First-principles data

Crystal; Symmetry; Theory; Remark; Magnetic moment per formula unit [μB]
SrPd3Be2 intermetallic; P6/mmm, hexagonal; PBEsol; -; 0.00
U2PN2; P-3m1, trigonal; r2SCAN; -; 3.0
potassium manganese iron oxide (K2Mn3Fe2O10); C2/m, monoclinic; r²SCAN+U; the magnetic order is undecided; 1.00
silver copper sulfide (Ag3CuS2); I41/a, tetragonal; HSE06; -; 0.00
tungsten molybdenum boride (WMo2B2); P4/mbm, tetragonal; r2SCAN; -; 0.00
yavapaiite-type BaGe(PO4)2; -; PBE; -; 0.00
CaGa2SiO6; P-1; r2SCAN; -; 0.00
LaBiO3; R3c; r2SCAN; -; 0.00
CeRhPt2 intermetallic; P3121, trigonal; r2SCAN; -; 0.00
BaMg2Bi2 intermetallic; P-3m1, trigonal; r2SCAN; -; 0.00
potassium chromium trifluoride; I4/mcm, tetragonal; r2SCAN; -; 0.00
lanthanum scandium oxide (La2ScO3); Immm, orthorhombic; PBEsol; -; 0.00